Calculated properties

Experimentally, NiSi (Pnma) has a work function of 4.84 eV (approximate value).
Q: What does r²SCAN give for the B2 NiSi(111) surface (Pm$\bar{3}$m) (terminated by half a layer of Si, with Ni beneath)?
A: The electron work function is 5.0 eV.

Q: What does HSE06 give for a Sr vacancy in Sr$_{2}$ScGaS$_{5}$ (Cmc2$_{1}$) (site 4a at 0 0.12 0) (remark: further charges may be stable)?
A: The (+2/0) defect level below the bottom of the conduction band is 2.20 eV, the (0/-2) defect level above the top of the valence band is 1.09 eV and the (0/-2) defect level below the bottom of the conduction band is 1.84 eV.

Q: What does PBEsol give for TiAl3-type Pd$_{3}$In (I4/mmm) (+1% biaxial strain in the (110) plane)?
A: The lowest optical phonon frequency at Γ (imaginary shown as negative) is 134.3 1/cm.

Task: estimate the r²SCAN+rVV10 result for Ba3NCl3 (C2/m).
Answer: ΔE$_{hull}$ 56 meV/atom, cohesive energy E$_{c}$ 4.39 eV per atom and volumetric mass density 3.96 g/cc

Q: What does r²SCAN give for La$_{2}$Ir$_{4}$BiSb$_{3}$ (P$\bar{4}$m2)?
A: The ρλ along the worst axis is 28.4 ×10⁻¹⁶ Ω m² and the spin polarisation of the current is 16 %.

Task: estimate the r²SCAN result for Hf$_{4}$Ni$_{15}$Ga (P4/mmm).
Answer: magnetization M 0.0 Bohr magnetons per atom

Q: What does r²SCAN give for Pb$_{2}$PaZrO$_{8}$ (Cmmm)?
A: The Fermi-level DOS including spin-orbit effects is 0.18 per eV per atom.

Q: What does r²SCAN + spin-orbit coupling give for conduction electrons in Nb$_{3}$S$_{5}$ (P1) (remark: The undoped crystal's own electrons and holes change the coefficient by 10 μV/K or more up to 10²⁰ per cm³ at 300 K, up to 10²¹ at 600 K and up to 10²¹ at 900 K, and the second set's often at heavier doping and lower temperature too. Those values, of which some even have their sign reversed, hang on the overlap, and on giving electrons and holes the same relaxation time. r2SCAN can close a real gap. HSE06 gives these bands no gap)?
A: The thermoelectric power at 600 K and a carrier density of 1e+18 cm⁻³ is 23 uV/K, the thermoelectric power at 600 K and a carrier density of 1e+19 cm⁻³ is 20 uV/K, the thermoelectric power at 600 K and a carrier density of 1e+20 cm⁻³ is -12 uV/K and the thermoelectric power at 600 K and a carrier density of 1e+21 cm⁻³ is -56 uV/K.